First-principles data

We ran r2SCAN+DMFT at 600 K with a fixed double counting on G-phase Ta6Co16Ge7 and found that its magnetic ions' share of the states at the poorer edge of the gap by DMFT, taken as 0 if there is no gap or a wide band sets it is 0.00 % and its mean lasting moment of the Co atoms by DMFT is 0.19 μB.
When C24H10Br2F8N4 (P-1) is calculated with r2SCAN+rVV10, the electrons per atom (filled shells, Br 4p) is 4.9, the band centre from the valence band top (filled shells, Br 4p) is -2.47 eV, the electrons per atom (filled shells, F 2p) is 5.2 and the band centre from the valence band top (filled shells, F 2p) is -6.38 eV.